HfZr2C2 in C2/c, (131) surface / r²SCAN / work function φ 3.50 eV
Au₃Zn(112̄0) slab in P6̄m2, 5.8 Å thick / LDA / theoretical band-gap energy 0.00 eV
CaLa5Te6 in C2/m / r²SCAN+rVV10 / theoretical fundamental gap including spin–orbit effects 0.00 eV
Y₂PdGa in P2₁/m / r²SCAN / CIELAB lightness L* 78 / a* value 0.00 / CIE b* 12 / CIELAB chroma 12
LiGaO₂ (lithium metagallate) in I4̄2d / HSE06 / theoretical band-gap energy 5.08 eV [measured: LiGaO2 (Pna21): band gap 5.2 eV]
Mn₄Ir₇Ge₆ in Im3̄m / r²SCAN / reflectance at 450 nm 49 % / reflectance at 550 nm 50 % / reflectance at 633 nm 46 % / reflectance at 650 nm 45 %
Ag3NbSe2S2 in Cmm2, N on Se's site, in the growth that favours it most / r²SCAN+rVV10 with HSE06 band edges (remark: further charges may be stable) / formation energy at the VBM for charge state -1 4.23 eV
Zr2S in P63/mmc / r²SCAN / elastic shear modulus 67 GPa / tensile modulus 172 GPa